When AsCoIrO6 in No. 163 (T/K = 300) is calculated with r2SCAN+U, the frequency below which heat is carried (50%) is 68 cm-1 and the frequency below which heat is carried (90%) is 159 cm-1.
When ordered SrTe0.25S0.75 in No. 166 (T/K = 600) is calculated with r2SCAN+rVV10, the frequency below which heat is carried (50%) is 54 cm-1 and the frequency below which heat is carried (90%) is 118 cm-1.